Calculated properties

PET-OMat-S (machine-learned potential) gives In4AlSb5 [R3m] a cell volume (hexagonal axes) of 1056 Å³, a number of formula units Z of 3 and a volume per atom of 35.21 Å³.

PBEsol gives VPt3 [P63/mmc] a cell volume (8 atoms) of 115.4 Å³.

MACE-MPA-0 (machine-learned potential) gives Ga2AlSb3 [P3m1] a cell volume of 357.6 Å³, a number of atoms in the cell of 12 and a volume per atom of 29.80 Å³.

PET-OMAD-S (machine-learned potential) gives chalcopyrite magnesium silicon nitride a cell volume (Z = 4) of 170.3 Å³ and a volume per atom of 10.64 Å³.

r2SCAN+rVV10 predicts that W2Se3S [P21/m] has a cell volume (12 atoms) of 241.0 Å³.

PBEsol predicts that In2SiO [I-42d] has a cell volume (16 atoms) of 335.2 Å³.

PBEsol predicts that La3AuO6 [P2/m] has a cell volume (10 atoms) of 151.2 Å³.

r2SCAN+U predicts that SrCuCrF6 [I4/mmm] has a cell volume (Z = 4) of 520.9 Å³.